DFT results

[DFT-LDA] Sb4Te2Se (R-3m), temperature: 300, doping: 20: electron conductivity effective mass m*_c (n = 10²⁰ cm⁻³, T = 300 K) = 0.16 m_0, complexity factor (n-type, 10²⁰ carriers/cm³, 300 K) = 18.3, maximum n-type power factor along the best axis at 300 K (τ = 10 fs) = 35.0 μW/(cm K²), conductivity effective mass at a hole concentration of 10²⁰ cm⁻³ and 300 K = 0.09 m_0, Fermi surface complexity factor at 300 K for a hole concentration of 10²⁰ cm⁻³ = 16.0
[r²SCAN] Na2PdH6 (Fm-3m), temperature: 300, doping: 20: electron conductivity effective mass m*_c (n = 10²⁰ cm⁻³, T = 300 K) = 0.45 m_0, complexity factor (n-type, 10²⁰ carriers/cm³, 300 K) = 2.9, maximum n-type power factor along the best axis at 300 K (τ = 10 fs) = 8.3 μW/(cm K²), conductivity effective mass at a hole concentration of 10²⁰ cm⁻³ and 300 K = 1.35 m_0, Fermi surface complexity factor at 300 K for a hole concentration of 10²⁰ cm⁻³ = 15.0, p-type PF_max (best axis, 300 K, τ = 10 fs) = 60.2 μW/(cm K²)